Task: estimate the r2SCAN meta-GGA result for Y8ZrN11 in P4mm.
Answer: volume of the conventional unit cell (Z = 1) 298.0 Å³